formula & symmetry & functional & result \\
\hline
K2CuVS4 & Fddd & r²SCAN+rVV10 shifted to the HSE06 gap & computed E_onset − Eg 0.25 eV; E_onset (direct absorption, α = 10/μm) 2.73 eV; absorption coefficient at 589 nm from direct transitions 0.00 per μm; ideal solar cell efficiency for a 0.5 μm thick absorber with direct absorption only 10.4 % \\
Sr6RhIr & Amm2 & r²SCAN+rVV10 & atomic volume 36 Å3/atom \\